Formula & Symmetry & Method & Result \\
\hline
Ti3Ta6O14 & P-1 & r²SCAN+U & cell volume (23 atoms) 279.7 Å³ \\
Sc2Fe2CSn2 & C2/m & r²SCAN+rVV10 & unit-cell volume 237.9 Å³; number of atoms in the cell 14; volume per atom 17.00 Å³ \\
ScInO2 & P6_3/mmc & vdW-DF-cx & cell volume (Z = 2) 111.3 Å³ \\
RbKAu4P2 & I-4 & r²SCAN & unit cell volume 501.6 Å³; number of formula units Z 2 \\
Sc2AlInGa2N6 & C2 & SevenNet-l3i5 (machine-learned potential) & unit cell volume 259.0 Å³; number of formula units Z 2 \\
HfRu3Al2 & P-3m1 & r²SCAN & cell volume V 174.5 Å³; number of formula units Z 2 \\
K2Cd2SnTe4 & C2/m & r²SCAN & unit cell volume 635.8 Å³; number of atoms in the cell 18 \\
Ti3Sn & I4/mmm & CHGNet 0.3.0 (machine-learned potential) & unit cell volume 144.0 Å³; number of atoms in the cell 8 \\